DFT results

W-Pt-Ni compound WPt$_{2}$Ni (Pmmm, #47)
functional: r²SCAN
cell volume (4 atoms): 56.53 Å³

A7 phosphorus (R$\bar{3}$m, #166)
functional: rev-vdW-DF2
cell volume V (hexagonal axes): 96.82 Å³
number of atoms in the cell: 6
volume per atom: 16.14 Å³

Ta$_{4}$O$_{5}$ (tantalum oxide) (I4/m, #87)
functional: PBEsol
unit-cell volume (Z = 2): 193.8 Å³
volume per atom: 10.77 Å³

LaZn2 (Imma)
functional: r²SCAN
unit cell volume (Z = 4): 265.3 Å³

1T-TiSe2 (P-3m1)
functional: PBE+D3(BJ)
unit-cell volume (3 atoms): 61.36 Å³

barium plumbate (BaPbO$_{3}$) (P6$_{3}$/mmc, #194)
functional: PBEsol
cell volume V: 173.9 Å³
number of atoms in the cell: 10
volume per atom: 17.39 Å³

Ba$_{4}$Pd$_{4}$Li$_{3}$AuZn$_{4}$ (R3m, #160)
functional: HSE06
volume of the unit cell (hexagonal axes): 1203 Å³
number of atoms in the cell: 48
volume per atom: 25.05 Å³

Tb$_{3}$NiSi$_{2}$ (terbium nickel silicide) (Pnma, #62)
functional: r²SCAN
cell volume V (24 atoms): 527.0 Å³

Hg5Se4Te (I-4m2)
functional: Stillinger-Weber (force field)
unit cell volume: 584.0 Å³
number of formula units Z: 2
volume per atom: 29.20 Å³

TlLa(SeO$_{3}$)$_{2}$ (C2/c, #15)
functional: r²SCAN
volume of the unit cell (Z = 4): 707.6 Å³

CsLi$_{4}$Cl$_{5}$ (cesium lithium chloride) (Pmc2$_{1}$, #26)
functional: r²SCAN
conventional cell volume: 469.0 Å³
number of formula units Z: 2
volume per atom: 23.45 Å³

V$_{2}$MoO$_{8}$ (vanadium molybdenum oxide) (Cmm2, #35)
functional: PBEsol
unit cell volume: 284.5 Å³
number of atoms in the cell: 22

ordered In$_{0.5}$Ga$_{0.3}$Al$_{0.2}$Sb (Pm, #6)
functional: PET-OMAD-S (machine-learned potential)
cell volume V (20 atoms): 631.9 Å³

ordered Sb$_{2}$Te$_{2}$Se$_{0.5}$S$_{0.5}$ (P2/m, #10)
functional: r²SCAN+rVV10
volume of the unit cell: 304.3 Å³
number of atoms in the cell: 10

YHf$_{3}$N$_{4}$ (yttrium hafnium nitride) (P6$_{3}$/mmc, #194)
functional: r²SCAN
unit cell volume: 195.7 Å³
number of formula units Z: 2
volume per atom: 12.23 Å³

copper gallium telluride (CuGaTe$_{2}$) (R$\bar{3}$m, #166)
functional: LDA
conventional cell volume (hexagonal axes): 253.5 Å³
number of atoms in the cell: 12

Ba2Pd3 (R-3m)
functional: MACE-MPA-0 (machine-learned potential)
volume of the conventional unit cell (hexagonal axes, Z = 3): 453.3 Å³

corundum-type indium sesquioxide (R$\bar{3}$c, #167)
functional: PET-OMAD-S+D3(BJ) (machine-learned potential)
unit cell volume (hexagonal axes, Z = 6): 377.2 Å³

PaP$_{2}$O$_{6}$F$_{2}$ (P$\bar{3}$m1, #164)
functional: r²SCAN+rVV10
unit cell volume (11 atoms): 151.8 Å³
volume per atom: 13.80 Å³

Y-Mg-Pt compound Y$_{4}$Mg$_{3}$Pt (P4/mmm, #123)
functional: r²SCAN
volume of the unit cell (Z = 1): 205.7 Å³

Ca$_{2}$Rh$_{4}$PtB$_{4}$ (calcium rhodium platinum boride) (Fmmm, #69)
functional: r²SCAN
cell volume V (Z = 4): 604.6 Å³
volume per atom: 13.74 Å³

BaCdOS (P6$_{3}$mc, #186)
functional: r²SCAN
unit-cell volume: 191.6 Å³
number of formula units Z: 2

K$_{2}$Bi$_{2}$Ta$_{2}$WO$_{12}$ (Aea2, #41)
functional: r²SCAN
volume of the conventional unit cell: 1023 Å³
number of formula units Z: 4
volume per atom: 13.46 Å³

CsRb3Te2Cl8Br4 (P-4m2)
functional: PBEsol
unit cell volume: 570.9 Å³
number of formula units Z: 1